crystal, space group, theory, result
PtNi2Si4, R-3m, GFN1-xTB (tight binding), "volume of the conventional unit cell (hexagonal axes, Z = 3) 320.6 Å³"
tetragonal Ca9La6Mg4Ag20Au6Te15, P4/mmm, DFT-PBEsol, volume of the conventional unit cell 1462 Å³; number of atoms in the cell 60
Zr3O5Se, Pmmn, r2SCAN+rVV10, volume of the conventional unit cell (Z = 2) 233.8 Å³
tetragonal PbTiO3, P4mm, rVV10, volume of the conventional unit cell 67.45 Å³; number of atoms in the cell 5
rhombohedral Cu2Sb3, R-3c, SevenNet-0 (machine-learned potential), "volume of the conventional unit cell (hexagonal axes, Z = 6) 653.0 Å³; volume per atom 21.77 Å³"
tetragonal TaVSe5, I4mm, DFT-PBEsol, volume of the conventional unit cell (Z = 2) 506.8 Å³
tetragonal Ru7Al, I4/mmm, HSE12, volume of the conventional unit cell (Z = 2) 213.7 Å³
orthorhombic KNbWO6, Pmn2_1, DFT-PBEsol, volume of the conventional unit cell (18 atoms) 241.0 Å³
L10 PdAu, -, DFT-PBEsol, volume of the conventional unit cell 31.39 Å³; number of atoms in the cell 2; volume per atom 15.70 Å³
monoclinic BaPb7Si4O16, Pm, DFT-PBEsol, volume of the conventional unit cell (Z = 1) 426.8 Å³; volume per atom 15.24 Å³
MgY2Sb2, P4/mbm, DFT-PBE, volume of the conventional unit cell (10 atoms) 272.8 Å³; volume per atom 27.28 Å³
tetragonal AgCuNiSnTe4, I-4, DFT-r2SCAN, volume of the conventional unit cell (16 atoms) 456.8 Å³; volume per atom 28.55 Å³
rhombohedral In7P4As2Sb, R3m, PET-OMat-S (machine-learned potential), "volume of the conventional unit cell (hexagonal axes, Z = 3) 1204 Å³; volume per atom 28.68 Å³"
Sb3B5N8, P3m1, r2SCAN+D3(BJ), volume of the conventional unit cell 187.3 Å³; number of atoms in the cell 16
tetragonal W5Sb4, I4/m, DFT-r2SCAN, volume of the conventional unit cell (18 atoms) 359.1 Å³; volume per atom 19.95 Å³
red bronze KMo3O9, -, B3LYP, volume of the conventional unit cell (52 atoms) 770.6 Å³
rocksalt TaN, -, DFT-r2SCAN, volume of the conventional unit cell 85.41 Å³; number of atoms in the cell 8
triclinic Ca2Ni5O12, P-1, r2SCAN+U, volume of the conventional unit cell 213.8 Å³; number of atoms in the cell 19
orthorhombic Ti3Ta2NbGe4, Amm2, PET-OMat-S (machine-learned potential), volume of the conventional unit cell 328.5 Å³; number of atoms in the cell 20
NbRh2Cu, Fm-3m, HISS+SOC, volume of the conventional unit cell (Z = 4) 223.4 Å³
tetragonal ordered Ba0.8Sr0.2Te, I4/mmm, rev-vdW-DF2, volume of the conventional unit cell 843.9 Å³; number of atoms in the cell 20
monoclinic Al2Si2O7, C2/m, DFT-r2SCAN, volume of the conventional unit cell 215.2 Å³; number of atoms in the cell 22
orthorhombic Ag3Pd3InSb, Imm2, DFT-HSE06, volume of the conventional unit cell (Z = 2) 282.6 Å³
TaMoN, P4/nmm, SG4, volume of the conventional unit cell (Z = 2) 72.91 Å³
ZrWSi, P3m1, DFT-PBE, volume of the conventional unit cell (3 atoms) 54.88 Å³; volume per atom 18.29 Å³
orthorhombic WPdPt4, Pmmm, DFT-r2SCAN, volume of the conventional unit cell 91.20 Å³; number of atoms in the cell 6; volume per atom 15.20 Å³
cubic LaTe, Pm-3m, PET-MAD-S 1.6 (machine-learned potential), volume of the conventional unit cell (Z = 1) 61.51 Å³
hexagonal K6BaO4, P6_3mc, DFT-r2SCAN, volume of the conventional unit cell 482.7 Å³; number of atoms in the cell 22; volume per atom 21.94 Å³
orthorhombic RbCuCaS2, Cmme, DFT-HSE06, volume of the conventional unit cell (20 atoms) 597.4 Å³
orthorhombic Si3GeO8, Pmmm, DFT-PBE, volume of the conventional unit cell 101.5 Å³; number of formula units Z 1; volume per atom 8.462 Å³
BaS2, Immm, OFR2, volume of the conventional unit cell 176.1 Å³; number of formula units Z 2; volume per atom 29.36 Å³
orthorhombic LaPt2GeSi, Pmm2, PET-OMat-S (machine-learned potential), volume of the conventional unit cell 191.2 Å³; number of atoms in the cell 10; volume per atom 19.12 Å³